DFT results

Task: estimate the DFT (r2SCAN) result for MgNi6P4 (P-6m2).
Answer: PDOS(EF) of nickel 3d orbitals per eV per atom of Ni 0.55 and PDOS(EF) of phosphorus 3p orbitals per eV per atom of P 0.34

Q: What does r2SCAN+rVV10 give for C12H11N5O2S (#7)?
A: The E_hull is 323 meV/atom, the E_coh is 4.90 eV/atom and the density ρ is 1.57 g/cc.

Task: estimate the DFT (r2SCAN) result for Ba2Sr8Mg (C2/m).
Answer: enthalpy of formation 0.02 eV/atom

Q: What does PET-OMat-S+D3(BJ) (machine-learned potential) give for H3SBr (#160)?
A: The lowest zone-centre optic mode frequency (negative when imaginary) is 118.7 cm⁻¹.

Task: estimate the HSE06+BSE result for BaO2 (C2/m).
Answer: binding energy E_bind of the lowest momentum-direct exciton 1.248 eV

Task: estimate the r2SCAN+rVV10 result for TaNa3Te4 (#31).
Answer: net magnetic moment μ 0.00 μB per atom

Q: What does r2SCAN+rVV10 give for Ru2RbCsS4 (#8)?
A: The principal component of the electric field gradient at the cesium site is 6.34 ×10²¹ V/m², the asymmetry parameter of the electric field gradient at Cs is 0.39, the modulus of the cesium nuclear quadrupole coupling e²Qq/h is 0.526 MHz, the highest Cs NQR frequency is 0.111 MHz, the principal component of the electric field gradient at the rubidium site is 2.79 ×10²¹ V/m² and the asymmetry parameter of the electric field gradient at Rb is 0.17.

Q: What does DFT (r2SCAN) give for SrYIn6 (P4/mmm)?
A: The calculated band-gap energy is 0.00 eV.